First-principles data

r²SCAN gives MnFe3 [No. 187] a magnetization of 2.76 T and a spin polarisation P(EF) of -64 %.
r²SCAN gives ScRu3Al2 [Cmmm] a magnetization of 0.063 T and a spin polarisation P(EF) of -12 %.
r²SCAN gives Zr3Zn2 [No. 136] a magnetization of 0.20 T and a spin polarisation P(EF) of -18 %.
r²SCAN+U predicts that K2InMoF6 [No. 59] has a magnetization of 0.17 T.
r²SCAN gives Co2S3 [No. 148] a magnetization of 0.18 T and a spin polarisation P(EF) of 28 %.
r²SCAN predicts that ScHf5Si4 [No. 83] has a magnetization of 0.050 T and a spin polarisation P(EF) of 0.0 %.
r²SCAN predicts that Mo2FeCo3 [P63/mmc] has a magnetization of 1.22 T and a spin polarisation P(EF) of -37 %.
r²SCAN predicts that AgCuIrF6 [No. 102] has a magnetization of 0.096 T and a spin polarisation P(EF) of -100 %.
r²SCAN predicts that FeAl4 [No. 15] has a magnetization of 0.14 T and a spin polarisation P(EF) of -8 %.
r²SCAN gives Rb3LaF7 [No. 8] a magnetization of 0.049 T and a spin polarisation P(EF) of -100 %.
r²SCAN predicts that MoPt5 [No. 65] has a magnetization of 0.091 T and a spin polarisation P(EF) of 4 %.
r²SCAN predicts that V5Cr4Pd [No. 123] has a magnetization of 0.029 T and a spin polarisation P(EF) of -71 %.
r²SCAN+U predicts that K3Cu2FeCl9 [No. 164] has a magnetization of 0.13 T and a spin polarisation P(EF) of 100 %.
r²SCAN predicts that TiVH4 [No. 123] has a magnetization of 0.50 T and a spin polarisation P(EF) of 4 %.
r²SCAN predicts that CoNi3 [No. 123] has a magnetization of 1.10 T and a spin polarisation P(EF) of -75 %. In the lab, CoNi3 (Fm-3m) shows a saturation moment per atom of 0.9 μB (extrapolated to 0 K and infinite field, magnetic induction).
r²SCAN+U gives CaV2O4 [No. 1] a magnetization of 0.37 T.
r²SCAN+U gives Cs2UI2Cl4 [I4/mmm] a magnetization of 0.065 T.
r²SCAN+U gives LaFe12O19 [No. 63] a magnetization of 0.71 T and a spin polarisation P(EF) of 100 %.
r²SCAN gives Ni7Cu3 [No. 12] a magnetization of 0.44 T and a spin polarisation P(EF) of -60 %. Experiment gives Cu0.3Ni0.7 (alloy) a saturation magnetisation of 0.17 T (150 K, 23.4 nm thick film, at 4.5 kOe, polarized neutron reflectometry).
r²SCAN predicts that La6PdIn2 [No. 189] has a magnetization of 0.049 T and a spin polarisation P(EF) of 27 %.
r²SCAN predicts that Sc8AgTe3 [No. 6] has a magnetization of 0.005 T and a spin polarisation P(EF) of -1 %.
r²SCAN gives FeNi4Pt7 [No. 2] a magnetization of 0.66 T and a spin polarisation P(EF) of -56 %.
r²SCAN gives Nb18P3O50 [No. 1] a magnetization of 0.012 T and a spin polarisation P(EF) of 59 %.
r²SCAN gives Ni14GaGe [No. 123] a magnetization of 0.55 T and a spin polarisation P(EF) of -75 %.